First-principles data

| compound | symmetry | case | theory | remark | result |
|---|---|---|---|---|---|
| Mn2 V1 Zn1 | P4/mmm | - | r2SCAN | - | ratio of absorption cross-section to particle volume for a small sphere suspended in water at wavelengths of 400 to 700 nm 9.0 μm²/μm³; ratio of absorption cross-section to particle volume for a small sphere suspended in water at wavelengths of 700 to 1350 nm 3.3 μm²/μm³ |
| Br6 Cu1 Ir1 Rb1 | C2 | - | r2SCAN+rVV10 | - | formation energy per atom -0.70 eV/atom |
| C2 Cr1 K1 O6 | R-3 | - | r2SCAN+U | - | E above hull 0.0 meV atom⁻¹; calculated density 2.93 g/cm^3 |
| Ag14 Sn2 Te9 | P-1 | - | r2SCAN+rVV10 | - | mean Bader charge on silver atoms 0.15 e; mean Bader charge on tin atoms 0.66 e; mean Bader charge on tellurium atoms -0.38 e |
| NZP-type BaZr<sub>4</sub>(PO<sub>4</sub>)<sub>6</sub> | - | Al at the Zr position, site 6c at 0 0 0.15 | r2SCAN with HSE06 band edges | further charges may be stable | ZPL of the conduction-band-to-defect transition (initial charge state 0) 4.71 eV; Franck–Condon relaxation energy on electron trapping by the 0 charge state 1.53 eV; mean energy of the phonons coupled to electron capture by a center of charge 0 86 meV; classical barrier for electron capture by multiphonon emission at a center of charge 0 1.66 eV; peak photon energy emitted if electron capture by the 0 charge state is radiative 3.18 eV; spectral width of the emission at room temperature (e⁻ capture, initial q = 0) 0.88 eV |
| Co3 Hf2 Ir1 | R-3m | - | r2SCAN | - | ratio of absorption cross-section to particle volume for a small sphere suspended in water at wavelengths of 400 to 700 nm 11 μm²/μm³; ratio of absorption cross-section to particle volume for a small sphere suspended in water at wavelengths of 700 to 1350 nm 3.7 μm²/μm³ |
| Cs5S3 | I4/m | - | r2SCAN+rVV10 | - | mean Bader charge on cesium atoms 0.75 e; mean Bader charge on sulfur atoms -1.25 e |
| F6 V1 Zn1 | P-1 | - | r2SCAN+U | - | valence-band effective DOS at room temperature 1.5e+21 cm^-3; separation of the two highest valence bands in the VBM spin channel 1.87 eV; energy offset to the valence-band maximum of the other spin channel 1.90 eV |
| Ag6SbPS6 | R3 | - | PET-OMAD-S (machine-learned potential) | without LO-TO splitting | highest Γ-point phonon frequency 422 cm-1 |
| BaSrZnGe | F-43m | - | r2SCAN | - | real part of the dielectric function at 633 nm -1.7; ε<sub>2</sub> at 633 nm 17 |
| Ti3Ta2MoB4 | Amm2 | - | r2SCAN | - | bulk elastic modulus 237 GPa |
| P4 Pd1 Si4 | P1 | - | r2SCAN | - | Pd 4d electron count per atom (filled states) 9.1; centroid of the occupied Pd 4d PDOS (E<sub>F</sub> = 0) -4.45 eV; Si 3p electron count per atom (filled states) 2.5; P 3p electron count per atom (filled states) 3.6; centroid of the occupied P 3p PDOS (E<sub>F</sub> = 0) -4.91 eV |
| B1 Mg1 N2 Na1 | I-4m2 | -0.75% uniaxial strain along [001] | ωB97X | - | computed smallest direct gap 8.547 eV |
| Au1 Pt1 Zn2 | P4/mmm | - | r2SCAN | - | real part of the dielectric function at 633 nm -12; ε<sub>2</sub> at 633 nm 7.5 |
| S12 Sn5 Tl4 | P-1 | - | r2SCAN+rVV10 | - | electron effective mass m* 0.71 mₑ |
| As4 Fe1 La4 O4 Ru3 | P-4m2 | - | r2SCAN | - | 2p-projected local density of states at the Fermi level per eV per oxygen atom 0.007 |